Calculated properties

We ran DFT-r2SCAN on Cu1 Ni1 Pd6 Zn4 (I4/mmm, no. 139) (remark: doubtful: a missing or small moment may come from starting with too little spin, or none) and found that its cell volume is 325.7 Å³, its number of atoms in the cell is 24 and its volume per atom is 13.57 Å³.

When MgP2O6 (C2/m) is calculated with DFT-PBEsol, the cell volume (18 atoms) is 206.1 Å³.

When Fe1 Ru1 (Pm-3m, no. 221) is calculated with WC, the cell volume (2 atoms) is 25.06 Å³.

When Au1 Ta8 (C2/m, no. 12) is calculated with PET-OMat-S (machine-learned potential), the cell volume (Z = 2) is 326.8 Å³.

We ran DFT-PBEsol on Au1 In2 Ni1 Pd1 (P3m1, no. 156) and found that its cell volume (5 atoms) is 88.27 Å³.

When Tl2LaCeS4 (P2/m) is calculated with r2SCAN+rVV10, the cell volume is 227.9 Å³ and the number of formula units Z is 1.

When Mg8 S3 Se4 Te1 (R-3m, no. 166) is calculated with DFT-PBEsol, the cell volume (hexagonal axes) is 953.3 Å³, the number of atoms in the cell is 48 and the volume per atom is 19.86 Å³.

When B19 TiPt (Pmma) is calculated with DFT-PBEsol, the cell volume is 60.37 Å³ and the number of formula units Z is 2.

We ran PET-OMat-S (machine-learned potential) on Ge2 Pt1 Ti6 (P-62m, no. 189) and found that its cell volume is 149.8 Å³ and its number of atoms in the cell is 9.

When HfMoO5 (Pm) is calculated with DFT-PBE, the cell volume is 97.48 Å³ and the number of formula units Z is 1.

We ran DFT-r2SCAN on Ag5 Ba1 In2 (Immm, no. 71) and found that its cell volume is 381.3 Å³ and its number of atoms in the cell is 16.

We ran DFT-r2SCAN on F2 Li1 Na1 (P-3m1, no. 164) and found that its cell volume is 40.08 Å³ and its number of atoms in the cell is 4.

When Ca1 Cs1 H3 (P6<sub>3</sub>/mmc, no. 194) is calculated with DFT-r2SCAN, the cell volume (10 atoms) is 240.6 Å³.

When C8 In1 Nb16 Pb1 Si6 (P-6m2, no. 187) is calculated with DFT-r2SCAN, the cell volume is 463.4 Å³, the number of atoms in the cell is 32 and the volume per atom is 14.48 Å³.

When CsCOF3 (P21/c) is calculated with DFT-r2SCAN, the cell volume (24 atoms) is 436.3 Å³.

We ran PET-OMAD-S (machine-learned potential) on KNaY4Cu2S8 (Amm2) and found that its cell volume (32 atoms) is 685.9 Å³.

When W18CS35 (P3m1) is calculated with vdW-DF3-opt2, the cell volume is 962.8 Å³ and the number of atoms in the cell is 54.

When Mn1 Mo2 Si2 (P4/mbm, no. 127) is calculated with DFT-r2SCAN, the cell volume (Z = 2) is 140.3 Å³.

When PtNiAgAl3 (P4mm) is calculated with DFT-PBEsol, the cell volume is 83.96 Å³ and the number of formula units Z is 1.

When As3 Ga1 In7 N5 (P3m1, no. 156) is calculated with PET-OMat-S+D3(BJ) (machine-learned potential), the cell volume is 309.0 Å³ and the number of atoms in the cell is 16.

We ran DFT-r2SCAN on rhombohedral LaAlO<sub>3</sub> and found that its cell volume (hexagonal axes, 30 atoms) is 327.2 Å³.

We ran MACE-MPA-0 (machine-learned potential) on Au1 Cu1 In2 O2 Se2 (P-4m2, no. 115) and found that its cell volume (Z = 1) is 141.2 Å³ and its volume per atom is 17.65 Å³.

We ran DFT (LDA) on Al1 In1 N2 (P3m1, no. 156) and found that its cell volume is 101.4 Å³ and its number of formula units Z is 2.

When Be1 Cu2 Ge1 Se4 (I-4, no. 82) is calculated with DFT-HSE06, the cell volume (16 atoms) is 326.3 Å³.

When O4 Sn1 V1 (Cmmm, no. 65) is calculated with r2SCAN+U, the cell volume is 131.3 Å³ and the number of atoms in the cell is 12.

We ran r2SCAN+rVV10 on B2 Ir2 K1 (I4/mmm, no. 139) and found that its cell volume is 178.7 Å³ and its number of atoms in the cell is 10.

We ran PET-MAD-S 1.6 (machine-learned potential) on Ag3 In1 (P-3m1, no. 164) and found that its cell volume (4 atoms) is 75.51 Å³.

We ran PET-OMAD-S+D3(BJ) (machine-learned potential) on Al1 Ga1 Te2 (P-6m2, no. 187) and found that its cell volume is 225.7 Å³, its number of atoms in the cell is 8 and its volume per atom is 28.22 Å³.

When Cr2 Mg1 O8 Si2 (P-3c1, no. 165) is calculated with PBE+U, the cell volume (26 atoms) is 327.3 Å³ and the volume per atom is 12.59 Å³.

When Ge1 In4 Sb2 Se1 (Fmm2, no. 42) is calculated with PET-OMat-S (machine-learned potential), the cell volume (Z = 4) is 1082 Å³.

We ran MS-B86bl on θ-Al2O3 (C2/m) and found that its cell volume is 191.9 Å³, its number of atoms in the cell is 20 and its volume per atom is 9.594 Å³.

We ran DFT-HSE06 on Cs2K2HfS4 (C222) and found that its cell volume is 831.9 Å³ and its number of atoms in the cell is 18.